ZrNbTe4 (C2/m, No. 12), neutral Zr-site vacancy, 36 atoms/cell by PBEsol+DMFT => largest long-lived d-shell local moment in the paramagnetic state 0.231 Bohr magnetons, maximum short-time (τ = 0) d-shell moment 1.772 Bohr magnetons
RbAgYBr6 (C2) by r²SCAN+rVV10 => conduction-band density-of-states effective mass 13 m_0, 300 K effective density of conduction-band states NC 1.2e+21 per cm³, ΔE to next CB (same spin) 3.65 eV, hole effective mass mp* 7.2 m_0, hole DOS mass mdh 6.1 m_0, NV (300 K) 3.8e+20 per cm³
Al2Si4O10(O2) (P-1, No. 2), (001) surface plane, outermost layer 2 O, subsurface O by r²SCAN+rVV10 => E_cleav 16.2 meV/Å^2, direction-averaged surface stress (tensile positive) -0.2 N/m
NaBaP3O9 (P2_12_12_1, No. 19), geometry: r2SCAN by HSE06 with spin-orbit coupling => theoretical Eg 7.45 eV
RuAs2 (101) covered by HfN (100) by r²SCAN+rVV10 with HSE06 band edges (remark: this method failed a lab check: a barrier's change between two metals on one substrate) => n-type barrier height 0.634 eV, p-type barrier height 0.364 eV
LiCaGaF6 (P-31c, No. 163) by r²SCAN+rVV10 => net spin moment 0.00 μB per atom
SrZnBiH (P3m1) by r²SCAN shifted to the HSE06 gap + SOC => static index of refraction (electronic only) 3.51, high-frequency dielectric constant 12.3, index of refraction at 589 nm 3.85, static electronic birefringence 0.786, Δn at 589 nm 0.613, photon energy hν at the 1 per micron onset of direct absorption 0.57 eV
Ag2TeBr6 (R-3, No. 148) by HSE06+BSE => binding energy of the lowest Q = 0 exciton 0.722 eV, lowest optically allowed excitonic transition energy 2.387 eV